When Fe6Mn4C (Cmmm) is calculated with r²SCAN, the net magnetization is 2.58 Bohr magnetons per atom.
When AlNb3Zr2 (P6_3/mmc) is calculated with r²SCAN, the net magnetization is 0.00 Bohr magnetons per atom.
We ran r2SCAN+rVV10 on LiAlF4 (Cmmm) and found that its net magnetization is 0.00 Bohr magnetons per atom.
We ran r2SCAN+rVV10 on LiCu3BeBF12 (P1) and found that its net magnetization is 0.00 Bohr magnetons per atom.
When Pt2AgS3 (P6_3mc) is calculated with r2SCAN+rVV10, the net magnetization is 0.00 Bohr magnetons per atom.
When CoSrO2 (Fmmm) is calculated with r²SCAN (remark: the magnetic order is undecided), the net magnetization is 0.00 Bohr magnetons per atom.
We ran GGA-PBE on antimony sesquioxide (Pna2_1) and found that its net magnetization is 0.00 Bohr magnetons per atom.
We ran r2SCAN+rVV10 on Hg5O3BrF (P-1) and found that its net magnetization is 0.00 Bohr magnetons per atom.
We ran r²SCAN on RuNbTa2 (Fm-3m) and found that its net magnetization is 0.00 Bohr magnetons per atom.
We ran r²SCAN on SnGaBaH (P3m1) and found that its net magnetization is 0.00 Bohr magnetons per atom.
We ran r²SCAN on MgRbI2Br (P4/mbm) and found that its net magnetization is 0.00 Bohr magnetons per atom.
We ran r²SCAN on Ga2Mn3O8 (C2/m) and found that its net magnetization is 0.00 Bohr magnetons per atom.
When Ruddlesden-Popper Al2La2SrO7 is calculated with r2SCANh, the net magnetization is 0.00 Bohr magnetons per atom.
We ran r2SCAN+D4 on YHI2 (P3m1) and found that its net magnetization is 0.00 Bohr magnetons per atom.
When Ni3Pt3Fe2 (Cmmm) (+3% uniaxial strain along [010]) is calculated with GGA-PBE, the net magnetization is 1.21 Bohr magnetons per atom.
When CuZr5Sb3 (P6_3/mcm) is calculated with r²SCAN, the net magnetization is 0.00 Bohr magnetons per atom.
We ran HSEsol on YLiSe2 (R-3m) and found that its net magnetization is 0.00 Bohr magnetons per atom.
We ran r²SCAN on Lu4B2O9 (P2_1/c) and found that its net magnetization is 0.00 Bohr magnetons per atom.
We ran r²SCAN on dicopper telluride (P6/mmm) and found that its net magnetization is 0.00 Bohr magnetons per atom.
When CoAgF3 (Imma) is calculated with r2SCAN+U, the net magnetization is 0.00 Bohr magnetons per atom.
We ran rev-vdW-DF2 on Sn2Te3I4 (P-3m1) and found that its net magnetization is 0.00 Bohr magnetons per atom.
When TlAuS (Cmcm) is calculated with vdW-DF-cx, the net magnetization is 0.00 Bohr magnetons per atom.
When LaSb5O12 (R-3m) is calculated with r²SCAN, the net magnetization is 0.00 Bohr magnetons per atom.
When 6R-tantalum disulphide (R3m) is calculated with r2SCAN+rVV10 (remark: the magnetic order is undecided), the net magnetization is 0.00 Bohr magnetons per atom.